- IrPtRuV (Pmmm, orthorhombic): DFT (r2SCAN) density of states at the Fermi level with spin-orbit coupling 0.44 per eV per atom, cohesion energy calculated with SO coupling 6.01 eV/atom
- CuSe$_{6}$Te$_{2}$Tl$_{3}$ (C2/m, monoclinic): r²SCAN+rVV10 density of states at the Fermi level with spin-orbit coupling 0.07 per eV per atom
- Ba12Pd5Pt (C2/m): r²SCAN+rVV10 density of states at the Fermi level with spin-orbit coupling 0.45 per eV per atom
- CCl$_{4}$ILa$_{4}$ (C2/m, monoclinic): r²SCAN+rVV10 density of states at the Fermi level with spin-orbit coupling 0.32 per eV per atom
- HfNZr$_{2}$ (Cmc2$_{1}$, orthorhombic): DFT (r2SCAN) density of states at the Fermi level with spin-orbit coupling 0.60 per eV per atom, cohesion energy calculated with SO coupling 6.53 eV/atom
- Fe$_{2}$V$_{3}$W (Cmmm, orthorhombic): DFT (r2SCAN) density of states at the Fermi level with spin-orbit coupling 0.73 per eV per atom, cohesion energy calculated with SO coupling 5.15 eV/atom
- Ga$_{4}$Ir$_{2}$Sr$_{3}$ (C2/m, monoclinic): DFT (r2SCAN) density of states at the Fermi level with spin-orbit coupling 0.58 per eV per atom
- Y6CoIr (Pmc21): DFT (r2SCAN) density of states at the Fermi level with spin-orbit coupling 0.94 per eV per atom, cohesion energy calculated with SO coupling 4.75 eV/atom
- AuLi$_{4}$Tl$_{3}$ (P4/mmm, tetragonal): DFT (r2SCAN) density of states at the Fermi level with spin-orbit coupling 0.32 per eV per atom
- Tl2Np2TiS6 (C2/m): r²SCAN+rVV10 density of states at the Fermi level with spin-orbit coupling 0.16 per eV per atom
- Br$_{2}$O$_{2}$Os (I4/mmm, tetragonal): r²SCAN+rVV10 density of states at the Fermi level with spin-orbit coupling 0.78 per eV per atom
- Bi$_{2}$HfMgPd$_{2}$ (I$\bar{4}$2d, tetragonal): DFT (r2SCAN) density of states at the Fermi level with spin-orbit coupling 0.02 per eV per atom
- Ca2Ir5B4 (Fmmm): DFT (r2SCAN) density of states at the Fermi level with spin-orbit coupling 0.36 per eV per atom, cohesion energy calculated with SO coupling 6.23 eV/atom
- Hf$_{6}$RuSi$_{2}$ (P$\bar{6}$2m, hexagonal): DFT (r2SCAN) density of states at the Fermi level with spin-orbit coupling 0.98 per eV per atom, cohesion energy calculated with SO coupling 6.29 eV/atom
- TlCuHg2F8 (P-1): r²SCAN+U density of states at the Fermi level with spin-orbit coupling 0.05 per eV per atom
- As$_{2}$HfZr$_{2}$ (P4/mbm, tetragonal): DFT (r2SCAN) density of states at the Fermi level with spin-orbit coupling 0.37 per eV per atom
- Ga$_{3}$Hf$_{2}$ (Fdd2, orthorhombic): DFT (r2SCAN) density of states at the Fermi level with spin-orbit coupling 0.42 per eV per atom
- rubidium hexaiodopalladate(IV) (Fm$\bar{3}$m, cubic): r²SCAN+rVV10 density of states at the Fermi level with spin-orbit coupling 0.08 per eV per atom
- AuCaInMg (Cmc2$_{1}$, orthorhombic): DFT (r2SCAN) density of states at the Fermi level with spin-orbit coupling 0.41 per eV per atom
- BaIn$_{5}$Pt (P4/mmm, tetragonal): DFT (r2SCAN) density of states at the Fermi level with spin-orbit coupling 0.34 per eV per atom
- Ca7Rh2Au2 (Imm2): DFT (r2SCAN) density of states at the Fermi level with spin-orbit coupling 0.40 per eV per atom
- FeHf$_{3}$Sc$_{3}$Te$_{2}$ (Amm2, orthorhombic): DFT (r2SCAN) density of states at the Fermi level with spin-orbit coupling 0.74 per eV per atom
- BiCu$_{3}$Se$_{4}$ (I$\bar{4}$2m, tetragonal): DFT (r2SCAN) density of states at the Fermi level with spin-orbit coupling 0.55 per eV per atom
- Ba$_{2}$GaTe (Cmcm, orthorhombic): r²SCAN+rVV10 density of states at the Fermi level with spin-orbit coupling 0.07 per eV per atom